Compound; Symmetry; Theory; r2SCAN Sommerfeld coefficient [mJ/(mol K²)]
Ho3Se6Sr2; C2/m; r2SCAN with the coupling to phonons; 7.88
Cu2SeTe2; P-1; r2SCAN with the coupling to phonons; 3.79